First-principles data

RbF (space group P63/mmc, #194) by LDA → unit cell volume (4 atoms) 96.38 Å³
BeHg2Zn2Te5 (space group R3m) by r²SCAN → unit cell volume (hexagonal axes, 30 atoms) 901.8 Å³
Na3NiH5 (space group P4/nmm, #129) by GGA-PBE → unit cell volume (Z = 2) 203.6 Å³
tetragonal KN3 by PET-MAD-S 1.6 (machine-learned potential) → unit cell volume (16 atoms) 261.8 Å³